Crystal & Symmetry & Functional & Effective density of states in the valence band at 300 K [cm^-3] & Separation of the two highest valence bands in the VBM spin channel [eV] & Magnitude of the VBM offset between spin channels [eV] \\
\hline
LiUCl4 & I41/a & r²SCAN+U & 1.6e+21 & 0.00 & 2.78 \\
Ce2MnS6Tl2 & C2/m, #12 & r²SCAN+rVV10 & 2.9e+20 & 0.00 & 0.37 \\
HgZn2PuO6 & P1 & r2SCAN & 2.9e+20 & 0.29 & 0.39 \\
Ce2O4SiTe & Pbcm, #57 & r²SCAN+U & 1.8e+20 & 0.00 & 0.03 \\
Cs2F7Hg2 & P-1, #2 & r2SCAN & 2e+20 & 0.47 & 0.11 \\
C12H12Br2Cl2CuN2 & P-1, #2 & r²SCAN+rVV10 & 9.6e+20 & 0.63 & 0.58 \\
CsNpSe2 & P6_3/mmc, #194 & r²SCAN+rVV10 & 2.1e+19 & 0.00 & 1.85 \\
Ca2Cr3O8 & P-1, #2 & r²SCAN+U & 2.6e+20 & 0.16 & 1.09 \\